r2SCAN+rVV10 predicts that Ta₃Te₄S₂ [C2/m] has a volume of the unit cell (Z = 2) of 451.4 Å³.
DFT-PBEsol gives Ta₅TiC₃ [P3m1] a unit cell volume of 121.1 Å³, a number of formula units Z of 1 and a volume per atom of 13.46 Å³.
PET-MAD-S 1.6 (machine-learned potential) gives TaHfW₂N₄ [Cm] a volume of the unit cell (32 atoms) of 340.6 Å³ and a volume per atom of 10.64 Å³.
DFT-PBEsol gives YCuAl₅ [P4/mmm] a unit cell volume (Z = 1) of 122.6 Å³.